Computed values

Si3As4 (P-43m) by hybrid DFT (HSE06) => computed least direct gap 0.99 eV